At the r2SCAN level, Cs₃PbHg₂F₉ (cesium lead mercury fluoride) [P3̄m1, no. 164] shows a (V_xx − V_yy)/V_zz at the Pb site of 0.00.

According to r2SCAN, Zr₂Co₃Pt intermetallic [R3̄m, no. 166] has a (V_xx − V_yy)/V_zz at the Zr site of 0.00, a main component V_zz of the EFG tensor at Co of 3.41 ×10²¹ V/m² and a (V_xx − V_yy)/V_zz at the Co site of 0.63.

At the r²SCAN+U level, Cs₂LiNpCl₆ (cesium lithium neptunium chloride) [Fm3̄m, no. 225] shows a (V_xx − V_yy)/V_zz at the Cl site of 0.07, a size of the Cl NMR quadrupolar coupling C_Q of 6.98 MHz and a highest Cl NQR frequency of 3.49 MHz.

At the r²SCAN+rVV10 level, Ba₂Ni₂Si (barium nickel silicide) [R3̄m, no. 166] shows a (V_xx − V_yy)/V_zz at the Ni site of 0.00.